DFT (r2SCAN) predicts that Y2FeRhAl4 (Amm2) has an energy above hull of 72 meV/atom, a cohesive energy of 4.69 eV/atom, a states at Fermi level of 0.65 per eV per atom, an unenhanced Sommerfeld coefficient of 12.24 mJ/(mol K²) and a density of 4.95 g/cm³.
DFT (r2SCAN) predicts that HfTaAl2 (P4/mmm) has an energy above hull of 106 meV/atom, a cohesive energy of 5.70 eV/atom, a states at Fermi level of 0.52 per eV per atom, an unenhanced Sommerfeld coefficient of 4.92 mJ/(mol K²), a density of 9.81 g/cm³ and a formation energy with spin-orbit coupling of -0.319 eV/atom.
r2SCAN+rVV10 gives Sn4BiSb3 (Pm-3m) an energy above hull of 28 meV/atom, a cohesive energy of 3.08 eV/atom, a states at Fermi level of 0.45 per eV per atom, an unenhanced Sommerfeld coefficient of 8.48 mJ/(mol K²), a density of 7.48 g/cm³ and a formation energy with spin-orbit coupling of 0.024 eV/atom.
r2SCAN+rVV10 predicts that C18H8N5S2 (P21/m) has an energy above hull of 371 meV/atom, a cohesive energy of 5.45 eV/atom, a states at Fermi level of 0.12 per eV per atom, an unenhanced Sommerfeld coefficient of 8.9 mJ/(mol K²) and a density of 1.62 g/cm³.
DFT (r2SCAN) gives YNi2P2 (P4/nmm) an energy above hull of 30 meV/atom, a cohesive energy of 5.10 eV/atom, a states at Fermi level of 0.30 per eV per atom, an unenhanced Sommerfeld coefficient of 3.55 mJ/(mol K²) and a density of 6.28 g/cm³.
DFT (r2SCAN) predicts that BaAuZn2 (R3m) has an energy above hull of 53 meV/atom, a cohesive energy of 2.54 eV/atom, a states at Fermi level of 0.49 per eV per atom, an unenhanced Sommerfeld coefficient of 4.64 mJ/(mol K²), a density of 7.63 g/cm³ and a formation energy with spin-orbit coupling of -0.448 eV/atom.
DFT (r2SCAN) gives Mg7Zn2Al2 (C2/m) an energy above hull of 53 meV/atom, a cohesive energy of 2.01 eV/atom, a states at Fermi level of 0.34 per eV per atom, an unenhanced Sommerfeld coefficient of 8.8 mJ/(mol K²) and a density of 2.73 g/cm³.
DFT (r2SCAN) gives Mn3Ni2Si (Fd-3m) an energy above hull of 0.0 meV/atom, a cohesive energy of 4.35 eV/atom, a states at Fermi level of 0.53 per eV per atom, an unenhanced Sommerfeld coefficient of 7.50 mJ/(mol K²) and a density of 6.77 g/cm³.
DFT (r2SCAN) gives PdCu6Ga (P-6m2) an energy above hull of 65 meV/atom, a cohesive energy of 3.89 eV/atom, a states at Fermi level of 0.28 per eV per atom, an unenhanced Sommerfeld coefficient of 5.28 mJ/(mol K²) and a density of 9.42 g/cm³.
DFT (r2SCAN) gives ZrIr6Zn5 (Cmmm) an energy above hull of 71 meV/atom, a cohesive energy of 5.03 eV/atom, a states at Fermi level of 0.38 per eV per atom, an unenhanced Sommerfeld coefficient of 10.7 mJ/(mol K²), a density of 15.3 g/cm³ and a formation energy with spin-orbit coupling of -0.362 eV/atom.
DFT (r2SCAN) gives ZrAu2Zn2 (Cmcm) an energy above hull of 39 meV/atom, a cohesive energy of 3.48 eV/atom, a states at Fermi level of 0.30 per eV per atom, an unenhanced Sommerfeld coefficient of 3.55 mJ/(mol K²), a density of 11.94 g/cm³ and a formation energy with spin-orbit coupling of -0.407 eV/atom.
DFT (r2SCAN) predicts that NiAuAs2 (P-3m1) has an energy above hull of 129 meV/atom, a cohesive energy of 3.54 eV/atom, a states at Fermi level of 0.38 per eV per atom, an unenhanced Sommerfeld coefficient of 3.56 mJ/(mol K²), a density of 9.89 g/cm³ and a formation energy with spin-orbit coupling of -0.081 eV/atom.